Calculated properties

FeK2F5 (space group C2/m); r2SCAN+U; formation energy -2.92 eV/atom
CsSrRuCl6 (space group P312); r2SCAN+rVV10; formation energy -1.80 eV/atom
Ru2CaGe2 (space group I4/mmm); r2SCAN; formation energy -0.56 eV/atom
Mo2Th7O16 (space group I4/mmm); r2SCAN; formation energy -3.68 eV/atom
Y3Ru2Hg (space group P4/mmm); r2SCAN+rVV10; formation energy -0.45 eV/atom
cubic cadmium(II) selenide (space group F-43m); HSE06+D3; formation energy -0.69 eV/atom; vs experiment: CdSe (P63mc): formation enthalpy -144.8 kJ/mol
InOBr (space group Pmmn); r2SCAN+rVV10; formation energy -1.51 eV/atom
MnWB (space group C2/m); r2SCAN; formation energy -0.23 eV/atom
BaSn2Te3 (space group P-3m1); r2SCAN; formation energy -0.82 eV/atom
SnCd4Se5 (space group I4/mmm); r2SCAN+SOC; formation energy -0.60 eV/atom
C6H11AlCl2O (space group P-1); r2SCAN+rVV10; formation energy -0.55 eV/atom
SnCuSc (space group P6_3mc); r2SCAN; formation energy -0.60 eV/atom
La2Mg6Ga3 (space group P-62m); r2SCAN; formation energy -0.32 eV/atom
GeSiCSn (space group Pmm2); PET-MAD-S 1.6 (machine-learned potential); formation energy 0.44 eV/atom
InLa2Si2 (space group Pbam); r2SCAN; formation energy -0.77 eV/atom
ThRuH2 (space group P-6m2); r2SCAN; formation energy -0.12 eV/atom